Computed values

crystal & symmetry & case & method & remark & result & experiment \\
\hline
Ca3PdZn2 & Pnma & - & r2SCAN & - & mass density 3.80 g cm⁻³; formation energy with respect to competing phases 16 meV per atom; atomisation energy per atom 2.63 eV atom⁻¹; electronic density of states at the Fermi level N(E$_F$) 0.64 per eV per atom & - \\
orthorhombic Zr$_4$O$_7$F & Imm2, orthorhombic & - & r2SCAN & - & mass density 5.19 g cm⁻³; formation energy with respect to competing phases 112 meV per atom; atomisation energy per atom 7.22 eV atom⁻¹ & - \\
SiO$_2$-Al$_2$O$_3$-MgO glass (19.8 mol% Al$_2$O$_3$ and 16.8 mol% MgO, balance SiO$_2$) & - & - & r2SCAN+rVV10 & a learned potential made the glass & ρ 2.609 g cm⁻³; elastic modulus 90.113 GPa; ⟨CN_cation⟩ 4.197; mean nearest-neighbour bond distance 1.743 Å; formation energy per atom -3.025 eV atom⁻¹ & - \\
monoclinic SnCu$_2$Te$_3$ & Cc, monoclinic & ordered P1 structure & r2SCAN & - & mass density 6.059 g cm⁻³; average nearest-neighbor distance 2.607 Å; cell parameter a 7.501 Å; b 12.97 Å; cell parameter along the c axis 7.515 Å; interaxial angle β in the conventional cell 109.5 degrees & SnCu2Te3 (phase not stated): density = 6.31 g/cm³ (X-ray) \\
NbO2 & I4/mmm & - & PBEsol & - & mass density 3.63 g cm⁻³; formation energy with respect to competing phases 200 meV per atom; electronic density of states at the Fermi level N(E$_F$) 0.18 per eV per atom & NbO2 (I41/a): density = 5.9 g/cm³ (single crystal, 293 K) \\
orthorhombic Zn$_3$Ir$_6$Mo$_2$Cr & Cmmm, orthorhombic & - & r2SCAN & - & mass density 15.83 g cm⁻³; average nearest-neighbor distance 2.633 Å; cell parameter a 3.948 Å; b 11.85 Å; cell parameter along the c axis 7.147 Å; avg. distance from Mo to its 12 NNs 2.717 Å & - \\
BaCa3La6Sc4Mg6Ge10H6 & P4mm & - & r2SCAN & - & mass density 4.64 g cm⁻³; formation energy with respect to competing phases 39 meV per atom; atomisation energy per atom 3.83 eV atom⁻¹; electronic density of states at the Fermi level N(E$_F$) 0.13 per eV per atom & - \\
monoclinic In$_3$YN$_4$ & Cm, monoclinic & - & r2SCAN & - & mass density 6.26 g cm⁻³; formation energy with respect to competing phases 80 meV per atom; atomisation energy per atom 4.29 eV atom⁻¹ & - \\